Computed values

Compound; Space group; Case; Method; Remark; Formation energy [eV per atom]; experimental value
NbNi; P4/mmm; -; PET-OMat-S (machine-learned potential); -; -0.14; NbNi (phase not stated): formation enthalpy = -45.2 kJ/mol, or -0.234 eV/atom
AlGa3N2PAs; Cm; -; HSE06 hybrid DFT; -; -0.34; -
CaSiF6; Fm-3m; -; HSE06 hybrid DFT; -; -3.67; CaSiF6 (tetragonal): formation enthalpy = -2824 kJ/mol (298.15 K)
RbNaMgO2; C2/c; -; r2SCAN+D3(BJ); -; -1.98; -
NbRuPt; Cmcm; -; r2SCAN meta-GGA; -; -0.46; -
Co2Rh2Ir3; C2/m; -; r2SCAN meta-GGA; -; 0.03; -
CsTi3Bi5; P6/mmm; -; BLYP; -; -0.30; -
Li2HgPdF8; Cmmm; -; r2SCAN meta-GGA; -; -2.08; -
Zn7In; Fm-3m; -; r2SCAN meta-GGA; -; 0.10; -
AgZnGaS3; C2221; -; HSE06 hybrid DFT; -; -0.74; -
VPd5As; P4/mmm; -; DFT (PBEsol); -; -0.31; -
Ca4RhAu; P4/mmm; -; r2SCAN meta-GGA; -; -0.45; -
PbMoO4; I41/amd; -; r2SCAN meta-GGA; -; -1.93; PbMoO4 (wulfenite, I41/a): formation enthalpy = -1051.9 kJ/mol (298.15 K)
KAlSeS; P1; -; TM; doubtful: it includes the strain energy of another functional's geometry; -1.23; -
PuF5; I4/m; -; r2SCAN+rVV10; -; -3.38; -
Pb6S2Te3Se; C2; -; r2SCAN meta-GGA; -; -0.56; -
fcc Cu; -; spin-restricted; r2SCAN+rVV10; -; 0.00; -
HfTiCAs; P63mc; -; r2SCAN meta-GGA; -; -1.03; -
TbPtP; F-43m; -; PET-OMat-S (machine-learned potential); -; -1.06; -
LaYTi; P4/nmm; -; r2SCAN meta-GGA; -; 0.10; -
Ti6PdPt; Pm-3; -; r2SCAN meta-GGA; -; -0.52; -
AsI3; R-3; -; r2SCAN-L; -; -0.21; formation enthalpy = -58 kJ/mol (298 K)
Be5ZnO6; P31m; -; DFT (PBEsol); -; -2.56; -
Ti5Se3Te; I4/m; random substitutional alloy; r2SCAN meta-GGA; -; -1.06; -